Sc6Rh30Ge19 (space group P-6) (element: Sc) was studied in a learned potential, harmonic, at constant volume, on a structure that the potential relaxed and DFT didn't, where its harmonic vibrational heat capacity at T = 298 K using a machine-learning force field (MLFF) equals 1282 J/(mol K).

TaVH4 (space group P4/mmm) (element: H) was studied in PET-OMat, harmonic, at constant volume, on a structure that the potential relaxed and DFT didn't, where its harmonic vibrational heat capacity at T = 298 K using a machine-learning force field (MLFF) equals 56.4 J/(mol K).

Pb5Bi2O4F8 (space group I4/mmm) was studied in a learned potential, harmonic, at constant volume, on a structure that the potential relaxed and DFT didn't, where its harmonic vibrational heat capacity at T = 298 K using a machine-learning force field (MLFF) equals 435 J/(mol K).

Within PET-OMat, harmonic, at constant volume, on a structure that the potential relaxed and DFT didn't, ordered ScIn0.5Al0.5 (space group Fm-3m) is found to have a harmonic vibrational heat capacity at T = 298 K using a machine-learning force field (MLFF) of 46.8 J/(mol K).

LiCoP (space group P4/nmm) was studied in a learned potential, harmonic, at constant volume, on a structure that the potential relaxed and DFT didn't, where its harmonic vibrational heat capacity at T = 298 K using a machine-learning force field (MLFF) equals 63.6 J/(mol K).

La3Ga (space group Pm-3m) was studied in a learned potential, harmonic, at constant volume, on a structure that the potential relaxed and DFT didn't, where its harmonic vibrational heat capacity at T = 298 K using a machine-learning force field (MLFF) equals 98.8 J/(mol K).

Nb4BAs3 (space group R3m) was studied in PET-MAD, harmonic, at constant volume, on a structure that the potential relaxed and DFT didn't, where its harmonic vibrational heat capacity at T = 298 K using a machine-learning force field (MLFF) equals 175.2 J/(mol K).

LiBF4 (space group Pna2_1) was studied in a learned potential, harmonic, at constant volume, on a structure that the potential relaxed and DFT didn't, where its harmonic vibrational heat capacity at T = 298 K using a machine-learning force field (MLFF) equals 102.0 J/(mol K).

Within a learned potential, harmonic, at constant volume, on a structure that the potential relaxed and DFT didn't, CsNb2O6H (space group Cc) is found to have a harmonic vibrational heat capacity at T = 298 K using a machine-learning force field (MLFF) of 182 J/(mol K).

Within a learned potential, harmonic, at constant volume, on a structure that the potential relaxed and DFT didn't, RhH3 (space group Immm) is found to have a harmonic vibrational heat capacity at T = 298 K using a machine-learning force field (MLFF) of 40.0 J/(mol K).

LuZrO3F (space group P21) was studied in PET-MAD, harmonic, at constant volume, on a structure that the potential relaxed and DFT didn't, where its harmonic vibrational heat capacity at T = 298 K using a machine-learning force field (MLFF) equals 118.8 J/(mol K).

Within PET-MAD, harmonic, at constant volume, on a structure that the potential relaxed and DFT didn't, W4SnB2 (space group I4/mcm) (element: Sn) is found to have a harmonic vibrational heat capacity at T = 298 K using a machine-learning force field (MLFF) of 147.7 J/(mol K).

Within a learned potential, harmonic, at constant volume, on a structure that the potential relaxed and DFT didn't, BaPbBr3Cl (space group Pmc2_1) is found to have a harmonic vibrational heat capacity at T = 298 K using a machine-learning force field (MLFF) of 146.4 J/(mol K).

Sr2NdZn5 (space group Cmcm) was studied in a learned potential, harmonic, at constant volume, on a structure that the potential relaxed and DFT didn't, where its harmonic vibrational heat capacity at T = 298 K using a machine-learning force field (MLFF) equals 195.2 J/(mol K).

ordered PtCd0.5Zn0.5 (space group P4/mmm) was studied in PET-MAD, harmonic, at constant volume, on a structure that the potential relaxed and DFT didn't, where its harmonic vibrational heat capacity at T = 298 K using a machine-learning force field (MLFF) equals 48.2 J/(mol K).

Ba2PbZrO6 (space group P4/nbm) was studied in a learned potential, harmonic, at constant volume, on a structure that the potential relaxed and DFT didn't, where its harmonic vibrational heat capacity at T = 298 K using a machine-learning force field (MLFF) equals 210 J/(mol K).

KNaI2O6 (space group Pc) (element: K) was studied in a learned potential, harmonic, at constant volume, on a structure that the potential relaxed and DFT didn't, where its harmonic vibrational heat capacity at T = 298 K using a machine-learning force field (MLFF) equals 201 J/(mol K).

Within PET-MAD, harmonic, at constant volume, on a structure that the potential relaxed and DFT didn't, ThRu2 (space group Fd-3m) is found to have a harmonic vibrational heat capacity at T = 298 K using a machine-learning force field (MLFF) of 72.9 J/(mol K).

Within PET-MAD, harmonic, at constant volume, on a structure that the potential relaxed and DFT didn't, ThBC (space group C2/m) is found to have a harmonic vibrational heat capacity at T = 298 K using a machine-learning force field (MLFF) of 55.5 J/(mol K).

NaPtP (space group P2_13) (element: P) was studied in a learned potential, harmonic, at constant volume, on a structure that the potential relaxed and DFT didn't, where its harmonic vibrational heat capacity at T = 298 K using a machine-learning force field (MLFF) equals 68.4 J/(mol K).

Within a learned potential, harmonic, at constant volume, on a structure that the potential relaxed and DFT didn't, NH4OF5 (space group C2) is found to have a harmonic vibrational heat capacity at T = 298 K using a machine-learning force field (MLFF) of 173 J/(mol K).

Within a learned potential, harmonic, at constant volume, on a structure that the potential relaxed and DFT didn't, ScPdZn (space group P-62m) is found to have a harmonic vibrational heat capacity at T = 298 K using a machine-learning force field (MLFF) of 71.4 J/(mol K).

Within a learned potential, harmonic, at constant volume, on a structure that the potential relaxed and DFT didn't, Ta2CoNiH4 (space group Amm2) (element: H) is found to have a harmonic vibrational heat capacity at T = 298 K using a machine-learning force field (MLFF) of 101.6 J/(mol K).

antifluorite K2S (element: K) was studied in a learned potential, harmonic, at constant volume, on a structure that the potential relaxed and DFT didn't, where its harmonic vibrational heat capacity at T = 298 K using a machine-learning force field (MLFF) equals 72.0 J/(mol K). In the lab, K2S (Fm-3m) shows a heat capacity of 74.68 J/(mol K) (298.15 K).

PbBi3F2 (space group P-3m1) was studied in a learned potential, harmonic, at constant volume, on a structure that the potential relaxed and DFT didn't, where its harmonic vibrational heat capacity at T = 298 K using a machine-learning force field (MLFF) equals 144.6 J/(mol K).

Within a learned potential, harmonic, at constant volume, on a structure that the potential relaxed and DFT didn't, GeAs (space group R3m) is found to have a harmonic vibrational heat capacity at T = 298 K using a machine-learning force field (MLFF) of 46.6 J/(mol K).

LiAlSi3O8 (space group C2) (element: Li) was studied in a learned potential, harmonic, at constant volume, on a structure that the potential relaxed and DFT didn't, where its harmonic vibrational heat capacity at T = 298 K using a machine-learning force field (MLFF) equals 199 J/(mol K).

SrCu4Sn2 (space group I4/mcm) (element: Sn) was studied in PET-MAD, harmonic, at constant volume, on a structure that the potential relaxed and DFT didn't, where its harmonic vibrational heat capacity at T = 298 K using a machine-learning force field (MLFF) equals 168.7 J/(mol K).

Within a learned potential, harmonic, at constant volume, on a structure that the potential relaxed and DFT didn't, Sc2Se3 (space group R-3) is found to have a harmonic vibrational heat capacity at T = 298 K using a machine-learning force field (MLFF) of 117.0 J/(mol K).

Within a learned potential, harmonic, at constant volume, on a structure that the potential relaxed and DFT didn't, LiCuIn2O4 (space group P-3m1) (element: Li) is found to have a harmonic vibrational heat capacity at T = 298 K using a machine-learning force field (MLFF) of 160.0 J/(mol K).

RbVWO6 (space group Cc) (element: Rb) was studied in a learned potential, harmonic, at constant volume, on a structure that the potential relaxed and DFT didn't, where its harmonic vibrational heat capacity at T = 298 K using a machine-learning force field (MLFF) equals 167.4 J/(mol K).

Ga4SnTeSe3 (space group Pnma) was studied in a learned potential, harmonic, at constant volume, on a structure that the potential relaxed and DFT didn't, where its harmonic vibrational heat capacity at T = 298 K using a machine-learning force field (MLFF) equals 212.4 J/(mol K).